Computed values

DFT-PBE run on BaSnS₂ (P2₁/c) finished: unit-cell volume (Z = 4) = 485.3 Å³
DFT-HSE06 run on Co₂NiAl₂ (R3m) (remark: doubtful) finished: unit cell volume (hexagonal axes) = 185.2 Å³, number of atoms in the cell = 15, volume per atom = 12.35 Å³
DFT-r2SCAN run on Cs₃Au₂Br (P4/mmm) finished: volume of the unit cell = 237.8 Å³, number of atoms in the cell = 6
PET-OMAD-S (machine-learned potential) run on Nb₆MoPd (Fmmm) finished: volume of the conventional unit cell (32 atoms) = 540.0 Å³
RPBE run on ordered Ge₀.₇₅Si₀.₂₅ (Pmn2₁) finished: unit cell volume (8 atoms) = 192.8 Å³, volume per atom = 24.10 Å³
DFT-r2SCAN run on Ti₂Ru (P-3m1) finished: unit cell volume = 91.30 Å³, number of formula units Z = 2, volume per atom = 15.22 Å³
DFT-r2SCAN run on RbNaLi₂Te₂ (P4mm) finished: cell volume V = 183.3 Å³, number of formula units Z = 1
DFT-r2SCAN run on EuCu₂Al (R-3m) finished: cell volume (hexagonal axes, Z = 3) = 239.0 Å³